crystal  space group  method  result  observed
tetragonal BaZn₂Sn₂  I4/mmm  DFT-r2SCAN  hull distance 30 meV/atom; cohesive energy 2.74 eV atom⁻¹; N(E_F) 0.28 per eV per atom; unrenormalized Sommerfeld coefficient γ_0 3.35 mJ/(mol K²); mass per unit volume 6.59 g/cm^3; formation energy E_f calculated with spin–orbit coupling (SOC) -0.437 eV atom⁻¹  BaZn2Sn2 (CaBe2Ge2 type, P4/nmm): density = 6.63 g/cm³ (measured density)
cubic La₂₁Mn₈In₇C₁₂  Fm3̄m  DFT-r2SCAN  hull distance 15 meV/atom; cohesive energy 4.90 eV atom⁻¹; N(E_F) 0.85 per eV per atom; unrenormalized Sommerfeld coefficient γ_0 96.5 mJ/(mol K²); mass per unit volume 6.14 g/cm^3  -
orthorhombic Sb₂Se  Cmm2  r2SCAN+rVV10  hull distance 88 meV/atom; cohesive energy 2.84 eV atom⁻¹; N(E_F) 0.35 per eV per atom; unrenormalized Sommerfeld coefficient γ_0 2.46 mJ/(mol K²); mass per unit volume 6.33 g/cm^3; formation energy E_f calculated with spin–orbit coupling (SOC) -0.068 eV atom⁻¹  -
monoclinic La₆Zr₈F₄₇  C2  DFT-r2SCAN  hull distance 89 meV/atom; cohesive energy 5.90 eV atom⁻¹; N(E_F) 0.18 per eV per atom; unrenormalized Sommerfeld coefficient γ_0 26.2 mJ/(mol K²); mass per unit volume 4.26 g/cm^3  -